PdMoZr₂ (P4/mmm); r2SCAN meta-GGA; 400–700 nm absorption cross section per volume of a sphere in water in the small-particle limit: 12 μm²/μm³; 700–1350 nm absorption cross section per volume of a sphere in water in the small-particle limit: 4.7 μm²/μm³
TiMgBr₆ (R-3); DFT (PBEsol); enthalpy of formation: -1.4 eV per atom
ZrNi4Al2 (P21/m); r2SCAN meta-GGA; Im ε_inter at ħω = 0.5 eV: 68; Im ε_inter at ħω = 0.75 eV: 46; Im ε_inter at ħω = 1 eV: 36; Im ε_inter at ħω = 1.25 eV: 31; Im ε_inter at ħω = 1.5 eV: 24; Im ε_inter at ħω = 2 eV: 19
6H-RbMgCl3 (P63/mmc); evGW0; calculated band gap: 8.6 eV
AlGaMgO₄ (P4₁22); r2SCAN meta-GGA; max. polar LO freq.: 808 cm-1
AlTl₈ (I4/mmm), fixed In₈Al cell; HSE06 hybrid DFT; D(E) averaged from about 0.2 eV below to about 0.2 eV above EF: 0.392 states/eV per atom
TaCuRb₂Se₄ (Fddd); r2SCAN+rVV10; stiffness matrix element C44: 4.1 GPa; stiffness matrix element C55: 4.7 GPa; stiffness matrix element C66: 17.4 GPa
a-B–Ca–Al–O (24.2 at.% B, 16.5 at.% Ca, 2.6 at.% Al and 56.7 at.% O); r2SCAN with HSE06's shift (remark: a learned potential made the glass); calculated optical band gap (Tauc): 6.644 eV; n at 633 nm: 1.648